Calculated properties

PdSbSe (#198)
functional: the Boltzmann equation for a metal (on r2SCAN's electron-phonon coupling, with PBEsol's spin-orbit correction)
electron mean free path λ at 300 K (r2SCAN, with any SOC correction): 8.8 nm
phonon-limited electrical resistivity at 300 K (r2SCAN, including any spin-orbit correction): 47.38 micro-ohm cm
electrical resistivity of a square nanowire 8 nm wide at 300 K (r2SCAN, with any SOC correction): 96.5 micro-ohm cm
electron mean free time in the Drude model at 300 K: 12.39 fs
ratio of worst-direction to best-direction resistivity in r2SCAN, after any SOC correction: 1.00
r2SCAN electron-phonon resistivity at 300 K in the lowest-resistivity direction, including any SOC correction: 47.38 micro-ohm cm

scandium trialuminide (ScAl$_{3}$) (#139)
functional: phonons alone in r2SCAN, at 300 K
electron mean free path λ at 300 K (r2SCAN, with any SOC correction): 10.7 nm
resistivity due to electron-phonon scattering at 300 K: 13.07 micro-ohm cm

intermetallic Ca$_{2}$GaSn (#38)
functional: the Boltzmann equation for a metal (on r2SCAN's electron-phonon coupling, with PBEsol's spin-orbit correction)
electron mean free path λ at 300 K (r2SCAN, with any SOC correction): 10.4 nm
resistivity due to electron-phonon scattering at 300 K: 38.03 micro-ohm cm
electrical resistivity of a square nanowire 8 nm wide at 300 K (r2SCAN, with any SOC correction): 31.7 micro-ohm cm
Drude relaxation time at 300 K (r2SCAN, with any spin-orbit correction): 19.6 fs
ratio of worst-direction to best-direction resistivity in r2SCAN, after any SOC correction: 8.43
r2SCAN electron-phonon resistivity at 300 K in the lowest-resistivity direction, including any SOC correction: 16.55 micro-ohm cm

niobium rhodium silicide NbRhSi (#62)
functional: phonons alone in r2SCAN, at 300 K
electron mean free path λ at 300 K (r2SCAN, with any SOC correction): 10.3 nm
phonon-limited electrical resistivity at 300 K (r2SCAN, including any spin-orbit correction): 51.87 micro-ohm cm

YCu2Al (Fm-3m)
functional: phonons alone in r2SCAN, at 300 K
electron mean free path λ at 300 K (r2SCAN, with any SOC correction): 5.7 nm
phonon-limited electrical resistivity at 300 K (r2SCAN, including any spin-orbit correction): 27.64 micro-ohm cm

tungsten aluminum silicide W$_{2}$AlSi$_{3}$ (#99)
functional: the Boltzmann equation for a metal (on r2SCAN's electron-phonon coupling, with PBEsol's spin-orbit correction)
electron mean free path λ at 300 K (r2SCAN, with any SOC correction): 8.2 nm
resistivity due to electron-phonon scattering at 300 K: 23.86 micro-ohm cm
electrical resistivity of a square nanowire 8 nm wide at 300 K (r2SCAN, with any SOC correction): 37.5 micro-ohm cm
Drude relaxation time at 300 K (r2SCAN, with any spin-orbit correction): 15.9 fs
ratio of worst-direction to best-direction resistivity in r2SCAN, after any SOC correction: 2.62
r2SCAN electron-phonon resistivity at 300 K in the lowest-resistivity direction, including any SOC correction: 18.94 micro-ohm cm

Ti$_{7}$B$_{10}$N$_{2}$ (#166)
functional: phonons alone in r2SCAN, at 300 K
electron mean free path λ at 300 K (r2SCAN, with any SOC correction): 13.8 nm
resistivity due to electron-phonon scattering at 300 K: 21.17 micro-ohm cm

intermetallic Y$_{2}$MgAg$_{3}$ (#164)
functional: phonons alone in r2SCAN, at 300 K
electron mean free path λ at 300 K (r2SCAN, with any SOC correction): 3.4 nm
resistivity due to electron-phonon scattering at 300 K: 55.89 micro-ohm cm

intermetallic Sc$_{3}$TaRu$_{4}$ (#139)
functional: the Boltzmann equation for a metal (on r2SCAN's electron-phonon coupling, with PBEsol's spin-orbit correction)
electron mean free path λ at 300 K (r2SCAN, with any SOC correction): 24.0 nm
phonon-limited electrical resistivity at 300 K (r2SCAN, including any spin-orbit correction): 5.29 micro-ohm cm
electrical resistivity of a square nanowire 8 nm wide at 300 K (r2SCAN, with any SOC correction): 18.2 micro-ohm cm
electron mean free time in the Drude model at 300 K: 28.8 fs
ratio of worst-direction to best-direction resistivity in r2SCAN, after any SOC correction: 1.10
r2SCAN electron-phonon resistivity at 300 K in the lowest-resistivity direction, including any SOC correction: 5.12 micro-ohm cm